[r2SCAN] AlSn₂TaO₆ (#225) (remark: doubtful): extinction coefficient k at 589 nm = 0.004
[PBEsol] In4AlP4Sb (Imm2), -3% biaxial strain in the (001) plane (remark: doubtful): extinction coefficient k at 589 nm = 0.473